Simulation summary

* TaFeNiPt (space group Pmmm): r²SCAN+SOC Ta orbital moment for magnetization along the b axis -0.013 μB, μ_orb of Ta (spins ∥ c) -0.029 μB, μ_orb of Fe (spins ∥ c) 0.077 μB
* Y12Co6Zn (space group Im-3): r²SCAN+SOC μ_orb of Y (spins ∥ a) -0.004 μB, μ_orb of Co (spins ∥ a) 0.045 μB
* VMn2Rh3 (space group Pmmm): r²SCAN+SOC μ_orb of V (spins ∥ c) 0.005 μB, V orbital moment for magnetization along the b axis 0.004 μB
* Co2SbTe (space group P-6m2): r²SCAN+SOC μ_orb of Co (spins ∥ c) 0.055 μB, μ_orb of Co (spins ∥ a) 0.074 μB
* TiCoNiGa (space group F-43m): r²SCAN+SOC μ_orb of Ti (spins ∥ a) 0.009 μB, μ_orb of Co (spins ∥ a) 0.039 μB, μ_orb of Ni (spins ∥ a) 0.024 μB
* CaZrV2O7 (space group C2): r²SCAN+SOC V orbital magnetic moment (spin quantization axis along [0.37 0 1]) -0.021 μB, V orbital moment for magnetization along the b axis -0.019 μB
* V2RhIr (space group P4/mmm): r²SCAN+SOC V orbital magnetic moment (spin quantization axis along [1 −1 0]) -0.007 μB
* MnCuSb (space group F-43m): r²SCAN+SOC μ_orb of Sb (spins ∥ c) -0.002 μB
* WMn2B4 (space group Immm): r²SCAN+SOC μ_orb of W (spins ∥ a) 0.000 μB, μ_orb of Mn (spins ∥ a) 0.029 μB, Mn orbital moment for magnetization along the b axis 0.033 μB
* V3Cr2Pd (space group P4/mmm): r²SCAN+SOC μ_orb of Pd (spins ∥ c) -0.003 μB
* Sc2TiCo5Si2 (space group P4/mbm): r²SCAN+SOC μ_orb of Ti (spins ∥ c) -0.009 μB, μ_orb of Ti (spins ∥ a) -0.008 μB
* SrFeRuAs2 (space group I-4m2): r²SCAN+SOC Ru orbital magnetic moment (spin quantization axis along [1 −1 0]) 0.011 μB, Ru orbital magnetic moment (spin quantization axis along [110]) -0.004 μB
* Ni3CoS4 (space group P-43m): r²SCAN+SOC μ_orb of Ni (spins ∥ a) 0.015 μB, μ_orb of Co (spins ∥ a) 0.020 μB, μ_orb of S (spins ∥ a) 0.002 μB
* MnRhIrPt (space group Pmmm): r²SCAN+SOC μ_orb of Ir (spins ∥ a) -0.032 μB, Ir orbital moment for magnetization along the b axis -0.029 μB
* VFeNiAl (space group F-43m): r²SCAN+SOC μ_orb of V (spins ∥ a) 0.004 μB, μ_orb of Fe (spins ∥ a) 0.003 μB, μ_orb of Ni (spins ∥ a) 0.029 μB
* Na6VI8 (space group Fm-3m): r²SCAN+SOC μ_orb of V (spins ∥ c) 0.015 μB, μ_orb of V (spins ∥ a) 0.015 μB
* CaCrFeC2 (space group I-4m2): r²SCAN+SOC μ_orb of Cr (spins ∥ a) -0.011 μB, μ_orb of Fe (spins ∥ a) 0.040 μB
* Mo3Fe (space group Cmmm): r²SCAN+SOC Fe orbital moment for magnetization along the b axis 0.061 μB
* Zr2Co3Sn (space group P6_3/mmc): r²SCAN+SOC μ_orb of Co (spins ∥ c) 0.071 μB, μ_orb of Co (spins ∥ a) 0.084 μB
* LaFeBN (space group P4/nmm): r²SCAN+SOC μ_orb of La (spins ∥ c) -0.002 μB, μ_orb of Fe (spins ∥ c) 0.041 μB, μ_orb of Fe (spins ∥ a) 0.046 μB
* VFePt6 (space group P4/mmm): r²SCAN+SOC μ_orb of V (spins ∥ c) 0.102 μB, μ_orb of V (spins ∥ a) 0.071 μB
* VMnAl (space group I4mm): r²SCAN+SOC μ_orb of V (spins ∥ c) -0.019 μB, μ_orb of V (spins ∥ a) -0.019 μB
* TlCrAsO6 (space group C2): r²SCAN+SOC Cr orbital moment for magnetization along the b axis -0.034 μB
* MnCoP2 (space group P2_1/m): r²SCAN+SOC Co orbital moment for magnetization along the b axis 0.003 μB